Calculated properties

Q: What does PBEsol+DMFT give for the Ta-Co-Al compound Ta₂CoAl₃ (R-3m)?
A: The electronic specific heat coefficient is 13.926 mJ/(mol K²).

Q: What does PBEsol+DMFT give for ZrTa4Mo (Amm2)?
A: The electronic specific heat coefficient is 20.448 mJ/(mol K²).

Task: estimate the PBEsol+DMFT result for HfTiVN3 (P3m1) (-1.6% biaxial strain in the (0001) plane).
Answer: electronic specific heat coefficient 15.558 mJ/(mol K²)

Task: estimate the PBEsol+DMFT result for MnFe5 (Amm2).
Answer: electronic specific heat coefficient 23.940 mJ/(mol K²)

Task: estimate the PBEsol+DMFT result for HfNb₃CN₃ (Amm2).
Answer: electronic specific heat coefficient 5.840 mJ/(mol K²)

Task: estimate the PBEsol+DMFT result for Pt3Ni3Zn2 (Pmmm).
Answer: electronic specific heat coefficient 46.680 mJ/(mol K²)

Task: estimate the PBEsol+DMFT result for TaRu2 (Fd-3m).
Answer: electronic specific heat coefficient 9.054 mJ/(mol K²)

Q: What does PBEsol+DMFT give for the Mo-Ir compound MoIr₅ (Amm2)?
A: The electronic specific heat coefficient is 10.818 mJ/(mol K²).

Q: What does PBEsol+DMFT give for D019 Ti₃In (P6₃/mmc)?
A: The electronic specific heat coefficient is 11.968 mJ/(mol K²).

Task: estimate the PBEsol+DMFT result for the Pt-Ni compound Pt₅Ni₃ (I-4m2).
Answer: electronic specific heat coefficient 52.864 mJ/(mol K²)

Q: What does PBEsol+DMFT give for cobalt silicide (CoSi₂) (Pnnm)?
A: The electronic specific heat coefficient is 3.480 mJ/(mol K²).
Experimentally, CoSi2 (Fm-3m) has a Sommerfeld coefficient of 3.69 mJ/(mol K²) (low-temperature specific heat).

Q: What does PBEsol+DMFT give for TiIr2Ga (I4/mmm)?
A: The electronic specific heat coefficient is 2.336 mJ/(mol K²).

Task: estimate the PBEsol+DMFT result for NiB4 (R-3m) (-1% biaxial strain in the (0001) plane).
Answer: electronic specific heat coefficient 1.855 mJ/(mol K²)

Q: What does PBEsol+DMFT give for the Rh-Co compound Rh₃Co₅ (I-4m2)?
A: The electronic specific heat coefficient is 102.00 mJ/(mol K²).

Task: estimate the PBEsol+DMFT result for the (001) face of zirconium cobalt silicide (ZrCoSi) (Pnma) (film 17.6 angstroms in thickness).
Answer: electronic specific heat coefficient 7.389 mJ/(mol K²)

Q: What does PBEsol+DMFT give for the Nb-Rh-Ni compound Nb₆RhNi (Pm-3)?
A: The electronic specific heat coefficient is 12.168 mJ/(mol K²).

Task: estimate the PBEsol+DMFT result for MnP-type PdSi (Pnma) (at p = 4.5 GPa).
Answer: electronic specific heat coefficient 1.108 mJ/(mol K²)

Q: What does PBEsol+DMFT give for MoSiC₂ (R3m)?
A: The electronic specific heat coefficient is 3.828 mJ/(mol K²).

Q: What does PBEsol+DMFT give for the (10-10) face of Ti-Ir-Zn compound Ti₃Ir₂Zn₃ (P-62m) (film 12.0 angstroms in thickness)?
A: The electronic specific heat coefficient is 11.648 mJ/(mol K²).

Task: estimate the PBEsol+DMFT result for MoPt₂Se₃Te₃ (P3m1).
Answer: electronic specific heat coefficient 6.498 mJ/(mol K²)

Task: estimate the PBEsol+DMFT result for the Ni-Ag-Al compound Ni₂AgAl₃ (P3m1).
Answer: electronic specific heat coefficient 7.794 mJ/(mol K²)

Task: estimate the PBEsol+DMFT result for NiAl2 (Fm-3m).
Answer: electronic specific heat coefficient 3.069 mJ/(mol K²)

Q: What does PBEsol+DMFT give for the (110) face of Pd-Ni compound PdNi₃ (P4/mmm) (film 3.6 angstroms in thickness)?
A: The electronic specific heat coefficient is 149.96 mJ/(mol K²).

Q: What does PBEsol+DMFT give for CdMoN2 (P63mc) (-1.5% uniaxial strain along [0001])?
A: The electronic specific heat coefficient is 1.008 mJ/(mol K²).